Computed values

crystal, symmetry, case, functional, remark, result, experiment
ScRu₂Bi, Fm-3m, -, r2SCAN, -, energy above hull (E_hull) 103 meV per atom; energy of cohesion 5.05 eV/atom; total DOS at the Fermi energy 0.05 per eV per atom; bare electronic specific heat coefficient γ 0.44 mJ/(mol K²); calculated density 11.21 g/cm³; formation energy with SOC -0.268 eV/atom, -
MgPt₅P, P4/mmm, -, r2SCAN, -, energy above hull (E_hull) 0.0 meV per atom; energy of cohesion 5.43 eV/atom; total DOS at the Fermi energy 0.39 per eV per atom; bare electronic specific heat coefficient γ 6.37 mJ/(mol K²); calculated density 16.09 g/cm³; formation energy with SOC -0.603 eV/atom, -
LaI, P63/mmc, -, r2SCAN+rVV10, -, CV at 50 K 27.4 J/(mol K); CV at 100 K 42.4 J/(mol K); CV at 200 K 47.8 J/(mol K); CV at 298 K 49.0 J/(mol K); CV at 600 K 49.6 J/(mol K); CV at 1000 K 49.8 J/(mol K), -
AlCrO₃, R-3, -, r2SCAN+U, -, phonon entropy at 50 K 0.5 J/(mol K); phonon entropy at 100 K 6.5 J/(mol K); phonon entropy at 200 K 30.5 J/(mol K); phonon entropy at 298 K 59.0 J/(mol K); phonon entropy at 600 K 128.5 J/(mol K); phonon entropy at 1000 K 187.5 J/(mol K), -
α-Ti₂Se, -, -, r2SCAN, -, energy above hull (E_hull) 0.0 meV per atom; energy of cohesion 4.89 eV/atom; total DOS at the Fermi energy 0.63 per eV per atom; bare electronic specific heat coefficient γ 4.44 mJ/(mol K²); calculated density 5.96 g/cm³, -
La₆Ir₃Ge, P2₁/m, -, r2SCAN, -, energy above hull (E_hull) 14 meV per atom; energy of cohesion 5.67 eV/atom; total DOS at the Fermi energy 0.62 per eV per atom; bare electronic specific heat coefficient γ 14.6 mJ/(mol K²); calculated density 8.33 g/cm³; formation energy with SOC -0.756 eV/atom, -
FrYbTe₂, R-3m, -, r2SCAN+rVV10, -, energy above hull (E_hull) 45 meV per atom; total DOS at the Fermi energy 0.99 per eV per atom; bare electronic specific heat coefficient γ 9.32 mJ/(mol K²); calculated density 6.84 g/cm³; formation energy with SOC -1.457 eV/atom, -
Ti₂Pd₂Sn, R-3m, "(0001) surface, 9.5-Å-thick slab", PBEsol+DMFT, -, Sommerfeld constant 14.790 mJ/(mol K²), -
Sr₂IrP, P2₁/m, -, r2SCAN+rVV10, -, energy above hull (E_hull) 112 meV per atom; energy of cohesion 4.56 eV/atom; total DOS at the Fermi energy 0.28 per eV per atom; bare electronic specific heat coefficient γ 2.60 mJ/(mol K²); calculated density 6.39 g/cm³; formation energy with SOC -0.785 eV/atom, -
Cr₂FeAl, Pmmm, (001) plane strained biaxially by -2.4%, PBEsol+DMFT, -, Sommerfeld constant 13.440 mJ/(mol K²), -
SbSiSe₄, C2/m, -, "PET-MAD, harmonic, at constant volume, on a structure that the potential relaxed and DFT didn't", -, harmonic heat capacity at 298 K by a learned potential 139.2 J/(mol K), -
"Si–H glass (95 at.% Si and 5 at.% H, mass density 2.312 g cm⁻³)", -, -, r2SCAN+rVV10, a learned potential made the glass, S_vib(300 K) 2.41 k_B per atom; zero-point vibrational energy 65.9 meV per atom, -
BiCuTe₂, P3m1, -, "r2SCAN+rVV10, harmonic", -, "first phonon band gap edge ratio from r2SCAN (upper/lower, 1 when there is no gap) 1; zero-point energy (r2SCAN) 17.8 meV per atom; r2SCAN vibrational entropy at 298 K 190.0 J/(mol K)", "BiCuTe2 (phase not stated): standard entropy 200 J/(mol K) (298 K, EMF)"
TaW₃Mo₃Al, R3, -, PBEsol+DMFT, -, Sommerfeld constant 18.088 mJ/(mol K²), -
AuNb₂S₆, C2/m, -, r2SCAN+rVV10, -, energy above hull (E_hull) 38 meV per atom; energy of cohesion 4.81 eV/atom; total DOS at the Fermi energy 0.22 per eV per atom; bare electronic specific heat coefficient γ 4.77 mJ/(mol K²); calculated density 5.35 g/cm³; formation energy with SOC -0.839 eV/atom, -
K2YF6, P-62m, -, r2SCAN, -, energy above hull (E_hull) 53 meV per atom; energy of cohesion 4.55 eV/atom; total DOS at the Fermi energy 0.88 per eV per atom; bare electronic specific heat coefficient γ 18.81 mJ/(mol K²); calculated density 3.48 g/cm³, -
SrMg2Au, Cmcm, -, r2SCAN, -, phonon entropy at 50 K 24.4 J/(mol K); phonon entropy at 100 K 63.6 J/(mol K); phonon entropy at 200 K 121.2 J/(mol K); phonon entropy at 298 K 158.4 J/(mol K); phonon entropy at 600 K 226.4 J/(mol K); phonon entropy at 1000 K 277.2 J/(mol K), -
K₄IrO₄, C2/m, -, r2SCAN, -, phonon entropy at 50 K 29.7 J/(mol K); phonon entropy at 100 K 92.7 J/(mol K); phonon entropy at 200 K 195.3 J/(mol K); phonon entropy at 298 K 269.1 J/(mol K); phonon entropy at 600 K 413.1 J/(mol K); phonon entropy at 1000 K 524.7 J/(mol K), -
Ti₄MoCu, P4/mmm, -, r2SCAN, -, energy above hull (E_hull) 81 meV per atom; energy of cohesion 4.73 eV/atom; total DOS at the Fermi energy 1.29 per eV per atom; bare electronic specific heat coefficient γ 18.30 mJ/(mol K²); calculated density 6.18 g/cm³, -
Pb₂InGeS₅, Cmc2₁, -, r2SCAN, -, energy above hull (E_hull) 60 meV per atom; energy of cohesion 3.54 eV/atom; total DOS at the Fermi energy 0.12 per eV per atom; bare electronic specific heat coefficient γ 2.61 mJ/(mol K²); calculated density 5.91 g/cm³; formation energy with SOC -0.519 eV/atom, -
wurtzite cadmium(II) oxide (CdO), -, -, "HSE06, harmonic, at constant volume", -, heat capacity at 298 K in the harmonic approximation (HSE06) 42.6 J/(mol K), CdO (Fm-3m): heat capacity 43.43 J/(mol K)
copper(I) gallium oxide (CuGaO₂), C2/m, -, PET-OMAD-S (machine-learned potential), -, mean linear expansion coefficient α at 300 K 7.215 ppm/K; thermodynamic Grüneisen parameter γth at 300 K 1.117; isobaric heat capacity at 300 K 78.68 J/(mol K); S at 298.15 K 88.04 J/(mol K), CuGaO2 (R-3m): standard entropy 83.3 J/(mol K) (298 K)
CoSb2S2O4F12, P-1, -, r2SCAN+U+rVV10, -, phonon entropy at 50 K 80 J/(mol K); phonon entropy at 100 K 200 J/(mol K); phonon entropy at 200 K 403 J/(mol K); phonon entropy at 298 K 554 J/(mol K); phonon entropy at 600 K 869 J/(mol K); phonon entropy at 1000 K 1124 J/(mol K), -
Hf2RuSi2, Immm, -, r2SCAN, -, energy above hull (E_hull) 38 meV per atom; energy of cohesion 6.57 eV/atom; total DOS at the Fermi energy 0.44 per eV per atom; bare electronic specific heat coefficient γ 5.25 mJ/(mol K²); calculated density 10.53 g/cm³; formation energy with SOC -0.902 eV/atom, -